DFT results

r2SCAN+rVV10 with HSE06 band edges run on GaSe on InSe finished: conduction-band edge of GaSe above that of InSe = 0.726 eV
r2SCAN+rVV10 with HSE06 band edges run on Mo0.75W0.25Se2 on MoS2 finished: conduction-band edge of Mo₀.₇₅W₀.₂₅Se₂ above that of MoS₂ = 0.389 eV
r2SCAN+rVV10 with HSE06 band edges run on monolayer Bi₂Se₃ stacked on monolayer MoTe₂ (remark: unreliable, as it has next to no gap) finished: conduction-band edge of Bi₂Se₃ above that of MoTe₂ = -1.57 eV
r2SCAN+rVV10 with HSE06 band edges run on monolayer PtSeTe stacked on monolayer Mo₀.₂₅W₀.₇₅Se₂ finished: conduction-band edge of PtSeTe above that of Mo₀.₂₅W₀.₇₅Se₂ = -0.153 eV
r2SCAN+rVV10 with HSE06 band edges run on monolayer Mo₀.₅W₀.₅S₂ stacked on monolayer HfSSe finished: conduction-band edge of Mo₀.₅W₀.₅S₂ above that of HfSSe = 0.767 eV
r2SCAN+rVV10 with HSE06 band edges run on monolayer WSeS stacked on monolayer Mo₀.₅W₀.₅Se₂ finished: conduction-band edge of WSeS above that of Mo₀.₅W₀.₅Se₂ = -0.307 eV
r2SCAN+rVV10 with HSE06 band edges run on monolayer In2Se3-tet stacked on monolayer SnS finished: conduction-band edge of In₂Se₃-tet above that of SnS = -1.00 eV
r2SCAN+rVV10 with HSE06 band edges run on monolayer MoSSe stacked on monolayer phosphorene finished: conduction-band edge of MoSSe above that of phosphorene = 0.178 eV
r2SCAN+rVV10 with HSE06 band edges run on BN on MgPSe3 finished: conduction-band edge of BN above that of MgPSe₃ = 2.49 eV
r2SCAN+rVV10 with HSE06 band edges run on monolayer ZrSeS stacked on monolayer PdSe₂ finished: conduction-band edge of ZrSeS above that of PdSe₂ = -1.08 eV
r2SCAN+rVV10 with HSE06 band edges run on monolayer MoS₂ stacked on monolayer HfSe₃ finished: conduction-band edge of MoS₂ above that of HfSe₃ = 0.498 eV
r2SCAN+rVV10 with HSE06 band edges run on PtTeS on ZrNBr finished: conduction-band edge of PtTeS above that of ZrNBr = -0.834 eV
r2SCAN+rVV10 with HSE06 band edges run on monolayer Mo₀.₇₅W₀.₂₅S₂ stacked on monolayer WSeS finished: conduction-band edge of Mo₀.₇₅W₀.₂₅S₂ above that of WSeS = -0.0732 eV
r2SCAN+rVV10 with HSE06 band edges run on Mo0.5W0.5Se2 on PtSe2 finished: conduction-band edge of Mo₀.₅W₀.₅Se₂ above that of PtSe₂ = 0.399 eV
r2SCAN+rVV10 with HSE06 band edges run on monolayer HfSe₃ stacked on monolayer SnSe₂ finished: conduction-band edge of HfSe₃ above that of SnSe₂ = 0.367 eV
r2SCAN+rVV10 with HSE06 band edges run on monolayer MoSi₂N₄ stacked on monolayer WSe₂ finished: conduction-band edge of MoSi₂N₄ above that of WSe₂ = -0.0934 eV